Computed values

- LaPdAs [I41md]: DFT (r2SCAN) conventional cell volume 273.2 Å³, number of formula units Z 4
- Mg2SnO4 [Imma]: DFT (r2SCAN) conventional cell volume 639.2 Å³, number of formula units Z 8, volume per atom 11.41 Å³
- LaCuGa6 [P4/mmm]: DFT-PBEsol conventional cell volume 145.8 Å³, number of formula units Z 1
- Pd-Cd-In compound Pd9CdIn2 [No. 164]: HISS conventional cell volume (12 atoms) 191.8 Å³
- FHfO3Pr [No. 227]: DFT (r2SCAN) conventional cell volume 1229 Å³, number of atoms in the cell 96, volume per atom 12.80 Å³
- Hf2Zr2C [P-3m1]: r²SCAN+rVV10 conventional cell volume 94.98 Å³, number of atoms in the cell 5
- rock-salt calcium sulfide: DFT-PBEsol conventional cell volume (Z = 4) 179.3 Å³
- Sc-Au-Ga compound ScAuGa [No. 187]: PET-MAD-S 1.6 (machine-learned potential) conventional cell volume (6 atoms) 111.4 Å³